rVV10 run on rhombohedral HfO6SiSn2 (R3, no. 146) finished: conventional cell volume (hexagonal axes, 30 atoms) = 469.5 Å³
DFT (PBE) run on cubic mercury phosphide Hg3P2 (Pn-3m, no. 224) finished: conventional cell volume = 258.4 Å³, number of formula units Z = 2